Calculated properties

r2SCAN run on As₃Mg₅Rh₈ (Pm3̄m) finished: conventional cell volume (Z = 1) = 227.4 Å³, volume per atom = 14.21 Å³
LAK run on A15 SiTa₃ finished: conventional cell volume = 137.6 Å³, number of atoms in the cell = 8, volume per atom = 17.20 Å³
PBE run on Ba₄Fe₃GeO₁₂ (Im3̄) finished: conventional cell volume (Z = 2) = 507.6 Å³
MS2 run on B1 LuN finished: conventional cell volume (Z = 4) = 104.5 Å³, volume per atom = 13.06 Å³
PBE+U run on CuAg3O2 (R-3m) finished: conventional cell volume (hexagonal axes) = 314.4 Å³, number of atoms in the cell = 18
PBE+D3 run on CsCl-type AgLa finished: conventional cell volume = 55.40 Å³, number of formula units Z = 1
GFN1-xTB (tight binding) run on AsB₂N (P6̄m2) (remark: doubtful: it relaxed to a cell whose proportions differ from the given one's by over 8%) finished: conventional cell volume (4 atoms) = 49.29 Å³
r2SCAN+D3(BJ) run on ordered Hg₀.₄Zn₀.₆Se₀.₈Te₀.₂ (R3m) finished: conventional cell volume (hexagonal axes) = 782.9 Å³, number of atoms in the cell = 30, volume per atom = 26.10 Å³